Calculated properties

Q: What does PBEsol give for RbCeTe2 (R-3m)?
A: The unit-cell volume (hexagonal axes, 12 atoms) is 462.2 Å³.

Q: What does r2SCAN give for NbMnB4 (P6/mmm)?
A: The unit-cell volume (6 atoms) is 51.48 Å³.